Simulation summary

Formula  Symmetry  Functional  Result
intermetallic Ti2ZnSn  I4/mmm  r2SCAN  N(E_F) 0.69 per eV per atom
double perovskite Ba2ErRuO6  -  r2SCAN and HSE06  static dielectric constant 24.7